With BLYP, we obtain for the (11-20) surface of W2RuIr4Cu (P3m1) (5.5 Å film) a work function of 3.95 eV. With an optimally tuned hybrid (PBE-based), we obtain for AlKTe2 (I4/mcm, No. 140) a tuned share of exact exchange at short range of 38.5 % and a spread of the Wannier function that it's tuned on of 2.87 Å². With PBEsol, we obtain for MnZn4Sn (R3m) (on the lattice of MnCu4Sn) a mean distance to the nearest neighbour of 2.551 Å and a mean distance from the Zn site to its 6 nearest neighbours of 2.427 Å. Calculations on Mg2B2O5 (P21/c, No. 14) with r2SCAN yield an elastic constant (C11) of 240 GPa, an elastic constant (C12) of 72.0 GPa, an elastic constant (C13) of 105 GPa, an elastic constant (C22) of 181 GPa, an elastic constant (C23) of 63.5 GPa and an elastic constant (C33) of 310 GPa.